DFT results

DFT-r2SCAN gives YCo₂Al₁₀ (No. 63) a mean atomic volume of 15.2 A^3/atom.
DFT-r2SCAN predicts that K₂CdZnP₂ (No. 187) has a mean atomic volume of 26.2 A^3/atom.
DFT (LDA) gives Ba2SrCa (Cmmm) a mean atomic volume of 48.0 A^3/atom.
PET-OMat-S (machine-learned potential) gives SmAgPb (No. 186) a mean atomic volume of 26.2 A^3/atom.